Calculated properties

[r²SCAN] YGa (Cmcm): magnetic moment = 0.3 μB per formula unit
[r²SCAN] CrPtAs (P-62m) (remark: another spin order may be lower): magnetic moment = 3.26 μB per formula unit
[r²SCAN] Li2HfWO6 (R3): magnetic moment = 0.00 μB per formula unit
[AM05] W3Mn (Cmmm) (remark: another spin order may be lower): magnetic moment = 1.49 μB per formula unit
[r²SCAN+rVV10] ZnSbO3F (P-1): magnetic moment = 0.00 μB per formula unit
[r²SCAN] Hf2Sn (P63/mmc): magnetic moment = 0.00 μB per formula unit
[r²SCAN] Zr3Tc2In (P4/mmm): magnetic moment = 0.00 μB per formula unit
[GGA-PBE] CuZnSn2O6 (R3) (remark: another spin order may be lower): magnetic moment = 1.01 μB per formula unit